Mo3Mn8Ir (P3m1) | DFT-r2SCAN | net spin moment: 0.0 μB per atom
CaBi2TeSe3 (C2/m) | DFT-r2SCAN | net spin moment: 0.0 μB per atom